- YPd2Ga [Pnma, No. 62]: r2SCAN total spin moment 0.00 μB/formula unit